Ba2H3I (P-3m1); r²SCAN; √⟨u²⟩ per Cartesian component for Ba at 0 K: 0.042 Å; √⟨u²⟩ per Cartesian component for H at 0 K: 0.160 Å; √⟨u²⟩ per Cartesian component for I at 0 K: 0.047 Å
Pd2Se3 (Cmcm, #63); r2SCAN+rVV10; √⟨u²⟩ per Cartesian component for Pd at 0 K: 0.040 Å; √⟨u²⟩ per Cartesian component for Se at 0 K: 0.044 Å
CoV2S6 (C2/m, #12); r2SCAN+rVV10; √⟨u²⟩ per Cartesian component for Co at 0 K: 0.046 Å; √⟨u²⟩ per Cartesian component for V at 0 K: 0.040 Å; √⟨u²⟩ per Cartesian component for S at 0 K: 0.049 Å
PdGeO4 (C2/m, #12); r2SCAN+rVV10; √⟨u²⟩ per Cartesian component for Pd at 0 K: 0.029 Å; √⟨u²⟩ per Cartesian component for Ge at 0 K: 0.035 Å; √⟨u²⟩ per Cartesian component for O at 0 K: 0.050 Å